formula  symmetry  theory  result
TaCo2B3  Pnma  DFT-r2SCAN  mean net atomic charge of Ta from Bader analysis 1.68 e; mean net atomic charge of Co from Bader analysis 0.09 e; mean net atomic charge of B from Bader analysis -0.62 e
Hf2VSi2  P4/mbm  DFT-r2SCAN  mean net atomic charge of Hf from Bader analysis 1.35 e; mean net atomic charge of V from Bader analysis 0.55 e; mean net atomic charge of Si from Bader analysis -1.62 e
C20H12N6O2  P21/c  r2SCAN+rVV10  mean net atomic charge of C from Bader analysis 0.33 e; mean net atomic charge of H from Bader analysis 0.10 e; mean net atomic charge of O from Bader analysis -1.14 e; mean net atomic charge of N from Bader analysis -0.93 e
TiRhIn  P4/mmm  DFT-r2SCAN  mean net atomic charge of Ti from Bader analysis 1.28 e; mean net atomic charge of Rh from Bader analysis -1.14 e; mean net atomic charge of In from Bader analysis -0.15 e
Mn2TaGe  I4/mmm  DFT-r2SCAN  mean net atomic charge of Mn from Bader analysis 0.21 e; mean net atomic charge of Ta from Bader analysis 0.53 e; mean net atomic charge of Ge from Bader analysis -0.94 e
Sc3Rh2Si4  Pnma  DFT-r2SCAN  mean net atomic charge of Sc from Bader analysis 1.56 e; mean net atomic charge of Rh from Bader analysis -1.42 e; mean net atomic charge of Si from Bader analysis -0.46 e
Ba2ZnSn3  Fmmm  DFT-r2SCAN  mean net atomic charge of Ba from Bader analysis 1.25 e; mean net atomic charge of Zn from Bader analysis -0.22 e; mean net atomic charge of Sn from Bader analysis -0.76 e
SrMnCuAs2  I-4m2  DFT-r2SCAN  mean net atomic charge of Sr from Bader analysis 1.46 e; mean net atomic charge of Mn from Bader analysis 0.83 e; mean net atomic charge of Cu from Bader analysis 0.09 e; mean net atomic charge of As from Bader analysis -1.19 e
SrLa2MgIr  P4/mmm  DFT-r2SCAN  mean net atomic charge of Sr from Bader analysis 0.88 e; mean net atomic charge of La from Bader analysis 0.71 e; mean net atomic charge of Mg from Bader analysis 0.99 e; mean net atomic charge of Ir from Bader analysis -3.23 e
Ca2Pd3O8  C2/m  DFT-r2SCAN  mean net atomic charge of Ca from Bader analysis 1.63 e; mean net atomic charge of Pd from Bader analysis 1.49 e; mean net atomic charge of O from Bader analysis -0.97 e
LaAg3Sn2  C2/m  DFT-r2SCAN  mean net atomic charge of La from Bader analysis 1.49 e; mean net atomic charge of Ag from Bader analysis -0.31 e; mean net atomic charge of Sn from Bader analysis -0.28 e
Mg3Pd2PtGa3  P-62m  DFT-r2SCAN  mean net atomic charge of Mg from Bader analysis 1.60 e; mean net atomic charge of Pd from Bader analysis -1.71 e; mean net atomic charge of Pt from Bader analysis -1.89 e; mean net atomic charge of Ga from Bader analysis 0.17 e
Ba3V2S7  P63  r2SCAN+rVV10  mean net atomic charge of Ba from Bader analysis 1.51 e; mean net atomic charge of V from Bader analysis 1.57 e; mean net atomic charge of S from Bader analysis -1.10 e
Ti2CTe  P63/mmc  DFT-r2SCAN  mean net atomic charge of Ti from Bader analysis 1.53 e; mean net atomic charge of C from Bader analysis -2.09 e; mean net atomic charge of Te from Bader analysis -0.97 e
V3Cr2Ga2  C2/m  DFT-r2SCAN  mean net atomic charge of V from Bader analysis 0.52 e; mean net atomic charge of Cr from Bader analysis -0.02 e; mean net atomic charge of Ga from Bader analysis -0.76 e
LiSr3FeO6  R-3c  r2SCAN+U  mean net atomic charge of Li from Bader analysis 0.90 e; mean net atomic charge of Sr from Bader analysis 1.59 e; mean net atomic charge of Fe from Bader analysis 1.96 e; mean net atomic charge of O from Bader analysis -1.27 e